Simulation summary

| compound | space group | system | functional | remark | result |
|---|---|---|---|---|---|
| Ba2HfO4 | I4/mmm, No. 139 | - | DFT (r2SCAN) | - | mean on site force constant (Ba) 102 N/m; mean on site force constant (Hf) 365 N/m; mean on site force constant (O) 143 N/m |
| LaPd4Si2 | P4_2/mnm, No. 136 | - | DFT (r2SCAN) | - | states at the Fermi level per eV per atom of its element (La 5d) 0.69; states at the Fermi level per eV per atom of its element (La 4f) 0.070; states at the Fermi level per eV per atom of its element (Pd 4d) 0.34; states at the Fermi level per eV per atom of its element (Si 3p) 0.52 |
| ScZrTi | P-3m1, No. 164 | - | DFT (r2SCAN) | - | mean Bader basin volume (Sc) 18.1 Å³; mean Bader basin volume (Zr) 26.2 Å³; mean Bader basin volume (Ti) 18.6 Å³ |
| Rh3Bi2S2 | C2/m, No. 12 | - | r2SCAN with spin–orbit coupling | The undoped crystal's own electrons and holes change the coefficient by 10 μV/K or more up to 10²¹ per cm³ at 300 K, up to 10²¹ at 600 K and up to 10²¹ at 900 K, and the second set's often at heavier doping and lower temperature too. Those values, of which some even have their sign reversed, hang on the overlap, and on giving electrons and holes the same relaxation time. r2SCAN can close a real gap | undoped Seebeck coefficient with scattering by density of states (300 K) -4 μV/K; undoped Seebeck coefficient with scattering by density of states (600 K) -14 μV/K; undoped Seebeck coefficient with scattering by density of states (900 K) -18 μV/K |
| Mg3PtAg2 | P-3m1, No. 164 | - | DFT (r2SCAN) | - | mean Bader charge (Mg) 1.59 e; mean Bader charge (Pt) -2.35 e; mean Bader charge (Ag) -1.20 e |
| Cd2MgHg2ZnS6 | Cm, No. 8 | (001) in-plane biaxial strain of -1% | DFT (r2SCAN) | doubtful | mean electronic relative permittivity 5.922; long-wavelength refractive index (mean over directions) 2.433 |
| Cu2AlBS4 | I-4 | - | r2SCAN+rVV10 | - | calculated band gap 2.10 eV |
| ZrRh4Pt7 | P-1, No. 2 | - | DFT (r2SCAN) | - | nearest neighbours (Rh–Rh) 2.70 Å; nearest neighbours (Rh–Pt) 2.72 Å; nearest neighbours (Pt–Pt) 2.73 Å; nearest neighbours (Zr–Pt) 2.77 Å |
| C4H10BN3 | P21/c | - | r2SCAN+rVV10 shifted to the HSE06 gap | - | onset of direct absorption at 1 per μm 6.21 eV; calculated onset above band gap 0.09 eV; onset of direct absorption at 10 per μm 6.28 eV; direct absorption at 589 nm 0.00 per μm; efficiency of an ideal solar cell 0.5 μm thick by direct absorption 0.0 % |
| K2Cd(SeO3)2 | R-3m, No. 166 | - | DFT (r2SCAN) | without LO-TO splitting | highest zone-center phonon 820 cm-1 |
| MgAl2 | I4_1/amd, No. 141 | - | DFT (r2SCAN) | - | plasma energy (a) 9.1 eV; plasma energy (c) 8.5 eV |
| SrMnAl3 | Pm-3m | - | DFT (r2SCAN) | - | electrons per atom (filled shells, Mn 3d) 6.2; band centre from the Fermi level (filled shells, Mn 3d) -1.74 eV; electrons per atom (filled shells, Al 3p) 2.3; band centre from the Fermi level (filled shells, Al 3p) -2.31 eV |
| K2InTe2 | Cmc2_1, No. 36 | - | r2SCAN+rVV10 | - | states at the Fermi level per eV per atom of its element (In 5s) 0.18; states at the Fermi level per eV per atom of its element (In 5p) 0.080; states at the Fermi level per eV per atom of its element (Te 5s) 0.012; states at the Fermi level per eV per atom of its element (Te 5p) 0.13 |
| Hf2Ti3Bi | Fmmm, No. 69 | - | DFT (r2SCAN) | - | nearest neighbours (Ti–Ti) 2.65 Å; nearest neighbours (Ti–Bi) 2.85 Å; nearest neighbours (Hf–Hf) 2.89 Å |
| La2Ir3AgGe4 | P-4m2 | - | DFT (r2SCAN) | - | nearest neighbours (Ir–Ge) 2.44 Å; nearest neighbours (Ag–Ge) 2.59 Å; nearest neighbours (La–Ge) 3.26 Å |
| SrNb4O6 | P4/mmm, No. 123 | evaluated at temperature T = 300 K | DFT (r2SCAN) | - | median free path (heat carriers) 8.5 nm; median speed (heat carriers) 2.8 km/s; median lifetime (heat carriers) 3.4 ps |
| KNaLiP | R3m | - | hybrid DFT (HSE06) | - | calculated band gap 0.73 eV |
| BaAu2GeS4 | I222 | - | hybrid DFT (HSE06) | - | calculated least direct gap 1.91 eV |
| TaNi14Si | P4/mmm, No. 123 | - | DFT (r2SCAN) | - | volume 10.9 Å³/atom |
| perovskite KCuF3 | I4/mcm | at 300 K | DFT (r2SCAN) | - | median free path (heat carriers) 4.1 nm; median speed (heat carriers) 2.5 km/s; median lifetime (heat carriers) 1.5 ps |
| TiCo6Al5 | Cmmm, No. 65 | - | DFT (r2SCAN) | - | log moment slope with log volume 2.80; hydrostatic bulk modulus 177 GPa |
| LiPt2H7 | I4/mmm, No. 139 | - | DFT (r2SCAN) | - | volume 9.1 Å³/atom |
| ZnInSn | P-1 | 119Sn Mössbauer spectrum | DFT (r2SCAN) | - | isomer shift against CaSnO3 or SnO2 (Sn) 2.77 mm/s; quadrupole splitting (Sn) 0.15 mm/s; field gradient Vzz (Sn) -1.81 ×10²¹ V/m²; field gradient's asymmetry (Sn) 0.38 |
| ordered In0.75Ga0.25P0.75As0.25 | Amm2, No. 38 | (001) in-plane biaxial strain of +1% | hybrid DFT (HSE06) | without LO-TO splitting | highest zone-center phonon 336 cm-1 |